DFT results

[r2SCAN] CuCdMnSe₆ [Pc]: volume of the unit cell = 455.9 Å³, number of atoms in the cell = 18
[r2SCAN+rVV10+SOC] Ti3Ru2Pt [P4/mmm]: volume of the conventional unit cell = 88.11 Å³, number of formula units Z = 1